First-principles data

At the DFT (r2SCAN) level, SrY2H4O2 in I4/mmm, #139 (remark: or more) shows an electron mass in the heaviest direction of 50 mₑ.